crystal  symmetry  theory  result
SnSe (tin(II) selenide)  I4/m  rVV10  unit cell volume (16 atoms) 542.4 Å³; volume per atom 33.90 Å³
Hf4C3N  Cmmm  MACE-MPA-0 (machine-learned potential)  unit cell volume 196.1 Å³; number of atoms in the cell 16
BaCaMgMoO6  F-43m  PBEsol  unit cell volume (40 atoms) 495.6 Å³
HgF2 (mercury difluoride)  Fm-3m  PBE  unit cell volume 179.8 Å³; number of atoms in the cell 12
Y16Sc3Al5O36  P1  PBEsol  unit cell volume (Z = 1) 827.7 Å³; volume per atom 13.79 Å³
WNbS3Te  P3m1  PBE+D3(BJ)  unit cell volume (6 atoms) 115.4 Å³
chalcopyrite CGSe  -  r2SCAN  unit cell volume 349.0 Å³; number of atoms in the cell 16
WN2  P63/mmc  PW91  unit cell volume (Z = 2) 57.85 Å³
LaTiSbO6  P6322  r²SCAN+U  unit cell volume (Z = 2) 245.9 Å³
CaTeSe2  P4mm  r2SCAN  unit cell volume (Z = 1) 110.2 Å³
CsCl-type CsBr  Pm-3m  r2SCAN  unit cell volume (2 atoms) 80.82 Å³
Mo2BC (molybdenum boron carbide)  Cmcm  PBE  unit cell volume (Z = 4) 166.7 Å³; volume per atom 10.42 Å³